Calculated properties

Q: What does PET-OMAD-S (machine-learned potential) give for In2Ga3AsSb4 (Imm2)?
A: The unit cell volume is 592.6 Å³ and the number of formula units Z is 2.

Q: What does HSE06 give for Cu$_{2}$ZrTe$_{3}$ (#12)?
A: The unit cell volume is 613.3 Å³ and the number of formula units Z is 4.

Task: estimate the r²SCAN result for Zn$_{3}$MnS$_{4}$ (#156).
Answer: unit cell volume 160.3 Å³ and number of atoms in the cell 8

Q: What does r²SCAN give for SrAgAs (P-6m2)?
A: The unit cell volume is 76.00 Å³, the number of atoms in the cell is 3 and the volume per atom is 25.33 Å³.

Task: estimate the PBE result for NaZn$_{2}$Ge$_{2}$ (#139).
Answer: unit cell volume (Z = 2) 197.2 Å³

Q: What does r2SCAN+rVV10 give for Hf$_{3}$N (#167)?
A: The unit cell volume (hexagonal axes, 24 atoms) is 412.3 Å³.

Q: What does PET-OMat-S (machine-learned potential) give for HfSi2 (Fddd)?
A: The unit cell volume is 390.5 Å³ and the number of atoms in the cell is 24.

Task: estimate the r²SCAN result for MnZr4(PO4)6 (R-3).
Answer: unit cell volume (hexagonal axes, Z = 3) 1493 Å³

Q: What does r²SCAN give for MgAg2SiTe4 (No. 121)?
A: The unit cell volume is 501.0 Å³ and the number of formula units Z is 2.

Q: What does r²SCAN give for RbAlTiO$_{4}$ (#82)?
A: The unit cell volume is 258.6 Å³, the number of formula units Z is 2 and the volume per atom is 18.47 Å³.

Task: estimate the r2SCAN+D3(BJ) result for hcp Mg (#194).
Answer: unit cell volume 44.09 Å³ and number of atoms in the cell 2

Task: estimate the PET-MAD-S 1.6 (machine-learned potential) result for ZrTaTi$_{2}$Si$_{4}$ (#47).
Answer: unit cell volume 125.7 Å³ and number of formula units Z 1

Q: What does PBE give for Cs$_{3}$PdF$_{5}$ (#127)?
A: The unit cell volume is 438.6 Å³, the number of atoms in the cell is 18 and the volume per atom is 24.37 Å³.

Task: estimate the BLYP result for YZrPtPd (#216).
Answer: unit cell volume (16 atoms) 333.0 Å³ and volume per atom 20.81 Å³

Q: What does MACE-MPA-0 (machine-learned potential) give for BaIrSbO$_{6}$ (#149)?
A: The unit cell volume is 146.2 Å³, the number of formula units Z is 1 and the volume per atom is 16.24 Å³.

Task: estimate the r2SCAN+rVV10 result for Ga$_{2}$O$_{2}$(SeO$_{3}$) (#2).
Answer: unit cell volume 214.7 Å³, number of formula units Z 2 and volume per atom 13.42 Å³

Q: What does r²SCAN give for W$_{3}$Ni$_{3}$C (#227)?
A: The unit cell volume (112 atoms) is 1334 Å³ and the volume per atom is 11.91 Å³.

Task: estimate the r²SCAN result for BaSnGe3O9 (P-6c2).
Answer: unit cell volume 429.5 Å³ and number of atoms in the cell 28

Q: What does r2SCAN+D3(BJ)-ATM give for Ca$_{3}$Ag$_{3}$AsP$_{2}$ (#143)?
A: The unit cell volume is 361.1 Å³ and the number of atoms in the cell is 18.

Task: estimate the r²SCAN result for KLi$_{3}$Au$_{2}$ (#129).
Answer: unit cell volume (12 atoms) 315.2 Å³

Q: What does PET-OMat-S (machine-learned potential) give for Nb2C (P-3m1)?
A: The unit cell volume is 42.91 Å³, the number of formula units Z is 1 and the volume per atom is 14.30 Å³.

Task: estimate the r²SCAN result for MgHg$_{2}$Cd$_{2}$Te$_{5}$ (#119).
Answer: unit cell volume (20 atoms) 700.8 Å³

Task: estimate the MACE-MPA-0 (machine-learned potential) result for PbAl$_{2}$ZrO$_{6}$ (#155).
Answer: unit cell volume (hexagonal axes, Z = 3) 326.3 Å³ and volume per atom 10.88 Å³

Task: estimate the PBEsol result for In$_{3}$P$_{2}$As (#119).
Answer: unit cell volume 315.8 Å³ and number of formula units Z 2